Calculated properties

## Ba2Y(CO3)2F3 [Pbcn], at 300 K
r2SCAN meta-GGA results
cubic forces at classical thermal displacements percent of harmonic: 14
four phonon percent of heat carrying phonons scattering: 15
tunnelling percent of conductivity: 23

## Bi$_{6}$ZrO$_{8}$(PO$_{4}$)$_{2}$ [C2]
r2SCAN meta-GGA results
electrons per atom (filled shells, P 3p): 1.1
band centre from the valence band top (filled shells, P 3p): -5.03 eV
electrons per atom (filled shells, O 2p): 5.0
band centre from the valence band top (filled shells, O 2p): -2.56 eV

## α-PbO2-type germanium dioxide [Pbcn], (001) biaxial strain, ε = -1.5%
HSEsol results
theoretical smallest direct gap: 4.137 eV
expt.: unstrained GeO2 (rutile, P42/mnm): band gap = 4.68 eV

## Ba2Sc3Sn4 [P21/c]
r2SCAN meta-GGA results
magnetisation: 0.039 T
spin polarisation at Fermi level: -5 %

## La-Ru-In compound La$_{9}$Ru$_{4}$In$_{5}$ [I4/mmm], dilute solid solution of phosphorus
r2SCAN meta-GGA results
remark: it replaces Ru
heat of solution at saturation: 0.80 eV
change of volume: 4.6 Å³ per solute atom

## TbBS$_{3}$ [Pna2$_{1}$]
r2SCAN meta-GGA results
elastic constant (C11): 96.8 GPa
elastic constant (C12): 50.0 GPa
elastic constant (C13): 49.3 GPa
elastic constant (C22): 74.6 GPa
elastic constant (C23): 45.6 GPa
elastic constant (C33): 103 GPa

## beta-GeSe2 [P21/c], Se vacancy, site 4e at 0.17 0.02 0.19
DD-RSH-CAM results
remark: further charges may be stable
emission width at 300 K (hole capture at charge -1): 0.47 eV

## monoclinic potassium hexachlorotellurate
r2SCAN+rVV10 results
bulk modulus: 15 GPa